Computed values

VMgRb2F6 (Pmma, #51) was studied in r2SCAN, where its ρ_calc equals 3.73 g cm⁻³, its formation energy ΔE_cp relative to the most competing phases equals 80 meV atom⁻¹ and its E_coh equals 4.55 eV/atom. CrSbF8 (C2/c, #15) was studied in r²SCAN+U+rVV10, where its ρ_calc equals 3.26 g cm⁻³ and its formation energy ΔE_cp relative to the most competing phases equals 47 meV atom⁻¹.